Computed values

crystal	space group	method	unit cell volume (38 atoms) [Å³]
Cu3Ti2Ta2O12	Pn-3	r2SCAN+U	412.3